Calculations on Na_i-S_O in alpha-quartz SiO2 in P3_221, No. 154 with HSE06 (remark: S_O–Na_i(+3) may not be converged; the host may rearrange around S_O–Na_i(+3); S_O(+2) may not be converged; the host may rearrange around S_O(+2)) yield an Eb ((S_O-Na_i)⁺³ formed from S_O⁺² + Na_i⁺¹, positive means attraction) of -1.75 eV.